1. Pu2C2I (No. 15): DFT-r2SCAN electrons per atom (filled shells, Pu 6d) 2.1, electrons per atom (filled shells, Pu 5f) 5.3, band centre from the valence band top (filled shells, Pu 5f) -1.09 eV, electrons per atom (filled shells, C 2p) 2.9, electrons per atom (filled shells, I 5p) 5.0, band centre from the valence band top (filled shells, I 5p) -4.66 eV
2. As5Te7At (No. 8): r²SCAN+rVV10 electrons per atom (filled shells, As 4s) 1.9, band centre from the valence band top (filled shells, As 4s) -10.69 eV, electrons per atom (filled shells, As 4p) 3.0, band centre from the valence band top (filled shells, As 4p) -3.95 eV, electrons per atom (filled shells, Te 5s) 1.9, band centre from the valence band top (filled shells, Te 5s) -11.02 eV